formula  space group  functional  result
Ba3YTe4  Cmmm  r²SCAN+rVV10  plasma frequency 2.87 eV; rms Fermi velocity 6.40 ×10⁵ m/s; resistivity times mean free path 38.7 ×10⁻¹⁶ Ω m²; lowest plasma frequency 2.74 eV; highest plasma frequency 3.01 eV; resistivity times mean free path along best axis 35.8 ×10⁻¹⁶ Ω m²
intermetallic Ba3Rh  C2/m, #12  r²SCAN+rVV10  plasma frequency 2.35 eV; rms Fermi velocity 3.62 ×10⁵ m/s; lowest plasma frequency 2.20 eV; highest plasma frequency 2.47 eV
intermetallic Ti4VRh3  I4/mmm, #139  r2SCAN meta-GGA  plasma frequency 2.49 eV; rms Fermi velocity 3.18 ×10⁵ m/s; resistivity times mean free path 27.7 ×10⁻¹⁶ Ω m²; lowest plasma frequency 1.92 eV; highest plasma frequency 2.73 eV; resistivity times mean free path along best axis 23.4 ×10⁻¹⁶ Ω m²
Ti3PtN  Pm-3m  r2SCAN meta-GGA  plasma frequency 3.64 eV; rms Fermi velocity 3.99 ×10⁵ m/s; resistivity times mean free path 16.2 ×10⁻¹⁶ Ω m²
intermetallic SrMg3Sn2  C2/m, #12  r2SCAN meta-GGA  plasma frequency 2.52 eV; rms Fermi velocity 4.97 ×10⁵ m/s; resistivity times mean free path 41.4 ×10⁻¹⁶ Ω m²; lowest plasma frequency 1.06 eV; highest plasma frequency 3.18 eV; resistivity times mean free path along best axis 27.3 ×10⁻¹⁶ Ω m²
intermetallic SrGa4Sn2  C2/c, #15  r2SCAN meta-GGA  plasma frequency 4.35 eV; rms Fermi velocity 8.53 ×10⁵ m/s; resistivity times mean free path 23.6 ×10⁻¹⁶ Ω m²; lowest plasma frequency 2.51 eV; highest plasma frequency 5.12 eV; resistivity times mean free path along best axis 17.7 ×10⁻¹⁶ Ω m²
intermetallic LaNi3Pt2  P6/mmm, #191  r2SCAN meta-GGA  plasma frequency 4.32 eV; rms Fermi velocity 4.26 ×10⁵ m/s; resistivity times mean free path 12.8 ×10⁻¹⁶ Ω m²; lowest plasma frequency 3.69 eV; highest plasma frequency 5.38 eV; resistivity times mean free path along best axis 8.75 ×10⁻¹⁶ Ω m²
Pd2Ag3  P4/mmm  r2SCAN meta-GGA  plasma frequency 6.03 eV; rms Fermi velocity 10.2 ×10⁵ m/s; resistivity times mean free path 14.7 ×10⁻¹⁶ Ω m²; lowest plasma frequency 5.95 eV; highest plasma frequency 6.07 eV; resistivity times mean free path along best axis 14.1 ×10⁻¹⁶ Ω m²
palladium copper germanide Pd5CuGe  C2/c, #15  r2SCAN meta-GGA  plasma frequency 3.90 eV; rms Fermi velocity 4.88 ×10⁵ m/s; resistivity times mean free path 17.0 ×10⁻¹⁶ Ω m²; lowest plasma frequency 3.33 eV; highest plasma frequency 4.37 eV; resistivity times mean free path along best axis 15.0 ×10⁻¹⁶ Ω m²
chromium zirconium sulfide CrZr3S6  R-3, #148  r2SCAN meta-GGA  plasma frequency 2.16 eV; rms Fermi velocity 3.70 ×10⁵ m/s; resistivity times mean free path 40.3 ×10⁻¹⁶ Ω m²; lowest plasma frequency 0.66 eV; highest plasma frequency 2.60 eV; resistivity times mean free path along best axis 27.8 ×10⁻¹⁶ Ω m²
intermetallic La2InSn9  P4/mmm, #123  r2SCAN meta-GGA  plasma frequency 4.36 eV; rms Fermi velocity 7.01 ×10⁵ m/s; resistivity times mean free path 19.9 ×10⁻¹⁶ Ω m²; lowest plasma frequency 4.30 eV; highest plasma frequency 4.39 eV; resistivity times mean free path along best axis 19.6 ×10⁻¹⁶ Ω m²
intermetallic Y3AgIn2  P4/mmm, #123  r2SCAN meta-GGA  plasma frequency 3.31 eV; rms Fermi velocity 4.37 ×10⁵ m/s; resistivity times mean free path 21.0 ×10⁻¹⁶ Ω m²; lowest plasma frequency 3.15 eV; highest plasma frequency 3.39 eV; resistivity times mean free path along best axis 20.7 ×10⁻¹⁶ Ω m²